DFT results

| formula | space group | method | remark | net magnetic moment [μB/formula unit] |
|---|---|---|---|---|
| W2CrMn3 | R-3m | r2SCAN | doubtful | 4.96 |
| YSc3Te6 | Pm | r2SCAN+rVV10 | - | 0.00 |
| Sr4AgAu | P4/mmm | r2SCAN | - | 0.14 |
| CaCd2P2 | P-3m1 | r2SCAN | - | 0.00 |
| Cs2Zn3Te4 | Ibam | r2SCAN | - | 0.00 |
| Ba2GdAg5Se6 | C2/m | PBE+U | other calculations of this phase find no net moment | 7.0 |
| NaMnCl4 | Fdd2 | r2SCAN | - | 4.00 |
| PaOI2 | R3m | r2SCAN+rVV10 | the magnetic order is undecided | 1.0 |
| Ce2MnIr4As3 | P-4m2 | r2SCAN | not the ground state; doubtful: the cell isn't fully relaxed | 5.60 |
| WMo2ReS8 | P3m1 | PBE+D3(BJ) | - | 0.21 |
| MgCoO2 | Pmn21 | PBE0 | not the ground state | 3.0 |
| Sr4Co2Fe2O11 | R-3m | r2SCAN | - | 0.00 |
| La2PtAs2 | P63/mmc | r2SCAN+rVV10 | - | 0.00 |
| CeIr2Sn2 | P4/nmm | r2SCAN | other calculations of this phase find no net moment | 0.96 |
| PbB2O4 (lead metaborate) | R-3 | r2SCAN | - | 0.00 |
| CsBa2Bi4O12 | P4/mmm | r2SCAN+rVV10 | - | 0.00 |
| Sb2Sr2MgFe2O8 | I4/mmm | PBE+D3(BJ) | another spin order may be lower | 5.52 |
| FePdCu2 | P4mm | TM | another spin order may be lower | 3.14 |
| YMn2Al5 | I4/mmm | r2SCAN | - | 0.00 |
| Ba3Pd4Bi4 | Immm | r2SCAN+rVV10 | - | 0.00 |
| MnSn2F6 | P-3m1 | r2SCAN+U+rVV10 | - | 5.00 |
| ilmenite cadmium metastannate | - | r2SCAN+rVV10 | - | 0.00 |
| ScW2B4 | Immm | r2SCAN | - | 0.00 |
| Pr2SeS2 | Pnma | r2SCAN+rVV10 | 4f moments left out | 0.00 |